| Compound | Space group | Theory | Remark | Result |
|---|---|---|---|---|
| HgSe5Zn4 | R3m | r2SCAN+rVV10 | - | total magnetic moment 0.00 μB per formula unit |
| Cl6HgMnRb2 | R-3 | HSE12s | not the ground state | total magnetic moment per formula unit 5.0 μB |
| PPr2Si | Cmcm | r²SCAN | 4f moments left out | total magnetic moment 0.00 μB per formula unit |
| MnNi12Zn3 | P4/mmm | r²SCAN | - | total spin moment per formula unit 9.20 μB |
| AlAuFeTa | F-43m | HSE06 | not the ground state | magnetic moment 1.76 μB per formula unit |
| Ca2CuNiO6 | P4/mmm | RPBE | another spin order may be lower | magnetic moment 1.51 μB/formula unit |
| Cl3Cs2Fe2I3 | Cm | LAK | another spin order may be lower | total magnetic moment 8.0 μB/formula unit |
| CoPtMnNi | P4mm | WC | another spin order may be lower | total spin moment 4.90 μB/formula unit |
| PtTe | R-3m | r2SCAN+D4 | - | magnetic moment per formula unit 0.00 μB |
| K2MgMo3O8 | R3m | r²SCAN | - | magnetic moment per formula unit 0.00 μB |
| HfKLaO6Ru | F-43m | vdW-DF-cx | another spin order may be lower | total spin moment 1.88 μB per formula unit |
| TbB | Cmcm | r2SCAN+D4 | 4f moments left out | total spin moment 0.00 μB/formula unit |
| AlOs2Ti | P4/mmm | r²SCAN | - | net moment per formula unit 0.00 μB |
| LiMnO2 | R3m | PBE | not the ground state | net magnetic moment 4.00 μB per formula unit |
| Sc4GeSe2 | Cmcm | r²SCAN | - | total magnetic moment 0.6 μB per formula unit |
| CaPtSi | F-43m | r²SCAN | - | total spin moment 0.00 μB/formula unit |
| InSeY2 | P6_3/mmc | r²SCAN | - | net magnetic moment per f.u. 0.00 μB |
| CeMn2Al10 | Cmcm | r²SCAN | - | magnetic moment per formula unit 0.00 μB |
| perovskite ErLaO3 | - | r²SCAN | 4f moments left out | net magnetic moment 0.00 μB per formula unit |
| Hf2NNi5 | Pmma | r²SCAN | - | total magnetic moment 0.00 μB per formula unit |
| Ag3MnO8Pd3 | C2/m | r²SCAN | - | magnetic moment 4.00 μB per formula unit |
| AgNi3Pt2 | Cm | r²SCAN | another spin order may be lower | total spin moment 3.03 μB/formula unit |
| HfO3Pb | R-3c | PBE | - | net magnetic moment per f.u. 0.00 μB |
| Ba4Fe4O11 | Cmmm | r²SCAN | - | magnetic moment per formula unit 0.00 μB |
| Cs2CuSe4Ta | C2 | HSE06 | - | total magnetic moment 0.00 μB/formula unit |
| Ta5Nb4 | Fmmm | r²SCAN | - | total magnetic moment 0.00 μB per formula unit |
| MnOPb8 | P4/nmm | r²SCAN | - | net moment 0.00 μB/formula unit |
| F5Pd2Rb | Imma | r²SCAN | - | total spin moment 0.00 μB/formula unit |
| GeHfIr4Sb3Ti3 | P-43m | r²SCAN | - | magnetic moment 0.00 μB per formula unit |
| Ag2BeSiTe4 | I-42m | HSE06+D3 | - | total magnetic moment 0.00 μB per formula unit |
| Rh2CdSn | Fm-3m | PBEsol | - | net magnetic moment 0.00 μB per formula unit |
| GeAs2Se5 | P4/mmm | r2SCAN+rVV10 | - | net moment per formula unit 0.00 μB |